1. Mn1 O6 Sn1 Sr2 in P4/mmm, #123: r2SCAN+U cell volume per atom 12.2 Å3/atom